Calculated properties

Cr2VWN4 (P3m1)
functional: r2SCAN meta-GGA
unit-cell volume: 84.37 Å³
number of atoms in the cell: 8
volume per atom: 10.55 Å³

HgCd2Te3 (P3m1)
functional: r2SCAN+rVV10
unit-cell volume: 207.8 Å³
number of atoms in the cell: 6

La3Au7Si4 (C2/m)
functional: r2SCAN meta-GGA
cell volume: 566.4 Å³
number of formula units Z: 2

Sn2SiGe4C (Pm)
functional: r2SCAN meta-GGA
unit-cell volume: 176.5 Å³
number of atoms in the cell: 8

Ga2ScAl3N4P2 (Cm)
functional: PET-OMAD-S (machine-learned potential)
unit cell volume: 343.3 Å³
number of atoms in the cell: 24

Sn2SSe3 (P3m1)
functional: MACE-MPA-0+D3(BJ) (machine-learned potential)
volume of the unit cell: 149.8 Å³
number of formula units Z: 1

ScRh3 (Pm-3m)
functional: DFT (PBE)
unit cell volume: 60.52 Å³
number of atoms in the cell: 4

TaSTe (R3m)
functional: PBE+D3(BJ)
unit-cell volume (hexagonal axes): 197.4 Å³
number of formula units Z: 3

EuScZn4 (Pmmm)
functional: PET-OMat-S (machine-learned potential)
cell volume V: 118.6 Å³
number of atoms in the cell: 6

Au5In2Sn (I4/mmm)
functional: PET-OMat-S (machine-learned potential)
unit-cell volume: 330.5 Å³
number of atoms in the cell: 16

ordered PbZr0.5Ti0.5O3 (P4mm)
functional: LDA+U
volume of the unit cell: 131.2 Å³
number of atoms in the cell: 10

BaCuAgO2 (C2/c)
functional: r2SCAN meta-GGA
unit cell volume (Z = 4): 349.5 Å³
volume per atom: 17.47 Å³